monoclinic RbFeInF6 [C2] by r2SCAN+U → energy spacing ΔE between the α- and β-spin valence-band tops 1.95 eV